Formula, Space group, System, Theory, Remark, Peak τ-scaled power factor σS²/τ at 300 K [×10¹⁰ W/(m K² s)], Peak τ-scaled power factor σS²/τ at 600 K [×10¹⁰ W/(m K² s)], Peak τ-scaled power factor σS²/τ at 900 K [×10¹⁰ W/(m K² s)]
half-Heusler ScAuSn, F-43m, free carriers (electrons), r2SCAN + SOC, "The undoped crystal's own electrons and holes change the coefficient by 10 μV/K or more up to 10¹⁹ per cm³ at 300 K, up to 10²⁰ at 600 K and up to 10²⁰ at 900 K, and the second set's often at heavier doping and lower temperature too. Those values hang on the gap, and on giving electrons and holes the same relaxation time. r2SCAN usually makes a gap too narrow. HSE06 gives these bands a gap of 0.17 eV", 14, 36, 60